CaCu4P2 in R-3m by PET-MAD-S 1.6 (machine-learned potential) → volume 14.7 Å³ per atom
lithium magnesium ruthenium oxide Li3Mg2RuO6 in No. 12 by HSE06 → calculated band gap 2.83 eV